First-principles data

Calculations on K₂NaLiZn₂Te₄ [C222] with r2SCAN+D3(BJ)-ATM yield a highest zone-centre vibration of the computed cell of 349.0 cm⁻¹ and an energy of mixing from KLiZnTe2 and KNaZnTe2 in the I-4m2 structure of -0.495 meV/atom. With PET-OMAD-S (machine-learned potential), we obtain for KCuCdS₂ [Cmme] a highest zone-centre vibration of the computed cell of 406.4 cm⁻¹. Calculations on MoAu₅ [P2/m] with MACE-MPA-0 (machine-learned potential) yield a highest zone-centre vibration of the computed cell of 148.7 cm⁻¹. With PET-MAD-S 1.6 (machine-learned potential), we obtain for Li₂WF₆ [P3̄1m] (P3̄1m-ordered, unlike-pair fraction 33%) a highest zone-centre vibration of the computed cell of 559.7 cm⁻¹ and an energy relative to the P-31m order with 67% unlike pairs of 526.4 meV/atom. Calculations on Au₄MnCu [P2/m] with SevenNet-0 (machine-learned potential) yield a highest zone-centre vibration of the computed cell of 171.7 cm⁻¹.